Computed values

## Co₂PS₃ (P2₁)
DFT-r2SCAN results
K/μ: 1.41
vl: 7.24 km s⁻¹
sound velocity vT (shear mode): 4.37 km s⁻¹
vm: 4.84 km s⁻¹
θ_Debye: 603 K
κph,min: 1.6 W/(m·K)

## Sr3Ir2Zn4 (C2/m)
DFT-r2SCAN results
remark: metallic, and in good metals electrons carry most of the heat
K/μ: 2.71
vl: 3.25 km s⁻¹
sound velocity vT (shear mode): 1.61 km s⁻¹
vm: 1.81 km s⁻¹
θ_Debye: 189 K
κph,min: 0.44 W/(m·K)

## MgRhAs (P6̄2m)
DFT-r2SCAN results
remark: metallic, and in good metals electrons carry most of the heat
K/μ: 3.17
vl: 5.18 km s⁻¹
sound velocity vT (shear mode): 2.44 km s⁻¹
vm: 2.74 km s⁻¹
θ_Debye: 324 K
κph,min: 0.88 W/(m·K)

## Zr₄Cr₄Si₇ (I4/mmm)
DFT-r2SCAN results
remark: metallic, and in good metals electrons carry most of the heat
K/μ: 1.29
vl: 7.03 km s⁻¹
sound velocity vT (shear mode): 4.34 km s⁻¹
vm: 4.79 km s⁻¹
θ_Debye: 574 K
κph,min: 1.4 W/(m·K)

## BaLu₂Se₄ (Pnma)
r2SCAN+rVV10 results
K/μ: 1.78
vl: 3.90 km s⁻¹
sound velocity vT (shear mode): 2.21 km s⁻¹
vm: 2.46 km s⁻¹
θ_Debye: 243 K
κph,min: 0.51 W/(m·K)

## CoMnCr₂O₆ (R3)
r2SCAN+U results
K/μ: 2.01
vl: 8.25 km s⁻¹
sound velocity vT (shear mode): 4.51 km s⁻¹
vm: 5.03 km s⁻¹
θ_Debye: 702 K
κph,min: 2.1 W/(m·K)

## Zr₄BiSb (I4mm)
DFT-r2SCAN results
remark: metallic, and in good metals electrons carry most of the heat
K/μ: 4.15
vl: 4.16 km s⁻¹
sound velocity vT (shear mode): 1.78 km s⁻¹
vm: 2.01 km s⁻¹
θ_Debye: 209 K
κph,min: 0.53 W/(m·K)

## Ca₃Rh₄Ga₄ (I4̄3m)
DFT-r2SCAN results
remark: metallic, and in good metals electrons carry most of the heat
K/μ: 2.76
vl: 4.94 km s⁻¹
sound velocity vT (shear mode): 2.44 km s⁻¹
vm: 2.74 km s⁻¹
θ_Debye: 301 K
κph,min: 0.75 W/(m·K)

## Y₃Ni₂Zn₄ (C2/m)
DFT-r2SCAN results
remark: metallic, and in good metals electrons carry most of the heat
K/μ: 3.41
vl: 4.19 km s⁻¹
sound velocity vT (shear mode): 1.93 km s⁻¹
vm: 2.17 km s⁻¹
θ_Debye: 243 K
κph,min: 0.63 W/(m·K)

## La4CoRu3Si4 (P-4m2)
DFT-r2SCAN results
remark: metallic, and in good metals electrons carry most of the heat
K/μ: 1.56
vl: 4.25 km s⁻¹
sound velocity vT (shear mode): 2.50 km s⁻¹
vm: 2.77 km s⁻¹
θ_Debye: 298 K
κph,min: 0.67 W/(m·K)

## Ba₄Zn₃Ga (Pmm2)
DFT-r2SCAN results
remark: metallic, and in good metals electrons carry most of the heat
K/μ: 2.24
vl: 2.79 km s⁻¹
sound velocity vT (shear mode): 1.48 km s⁻¹
vm: 1.65 km s⁻¹
θ_Debye: 151 K
κph,min: 0.30 W/(m·K)

## ScHf3Zn8 (P3m1)
DFT-r2SCAN results
remark: metallic, and in good metals electrons carry most of the heat
K/μ: 1.63
vl: 4.68 km s⁻¹
sound velocity vT (shear mode): 2.72 km s⁻¹
vm: 3.02 km s⁻¹
θ_Debye: 355 K
κph,min: 0.88 W/(m·K)

## SrPd2Si2 (P4/nmm)
DFT-r2SCAN results
remark: metallic, and in good metals electrons carry most of the heat
K/μ: 2.32
vl: 4.97 km s⁻¹
sound velocity vT (shear mode): 2.60 km s⁻¹
vm: 2.91 km s⁻¹
θ_Debye: 327 K
κph,min: 0.81 W/(m·K)

## Sc₅TiIn₂ (Amm2)
DFT-r2SCAN results
remark: metallic, and in good metals electrons carry most of the heat
K/μ: 1.61
vl: 5.30 km s⁻¹
sound velocity vT (shear mode): 3.09 km s⁻¹
vm: 3.43 km s⁻¹
θ_Debye: 362 K
κph,min: 0.80 W/(m·K)

## Ta₂Pt₃S₈ (Pbam)
DFT-r2SCAN results
K/μ: 1.37
vl: 3.00 km s⁻¹
sound velocity vT (shear mode): 1.83 km s⁻¹
vm: 2.02 km s⁻¹
θ_Debye: 219 K
κph,min: 0.49 W/(m·K)

## BaMgPt₂Ga (I4̄m2)
DFT-r2SCAN results
remark: metallic, and in good metals electrons carry most of the heat
K/μ: 3.25
vl: 3.46 km s⁻¹
sound velocity vT (shear mode): 1.62 km s⁻¹
vm: 1.82 km s⁻¹
θ_Debye: 194 K
κph,min: 0.48 W/(m·K)